First-principles data

When ZrRuIrSi2 in I-4m2, #119 is calculated with DFT-LDA, the conventional cell volume (10 atoms) is 150.4 Å³.
When MgGaAlSeS2Te in P1, #1 is calculated with N12, the unit cell volume (Z = 1) is 174.3 Å³.